First-principles data

compound, space group, method, interband contribution to ε2 at 3 eV, interband contribution to ε2 at 5 eV
Mg2PtAg, "Fm-3m, No. 225", DFT-r2SCAN, 6.6, 2.4
LuAgSi, "P-62m, No. 189", DFT-r2SCAN, 19, 7.6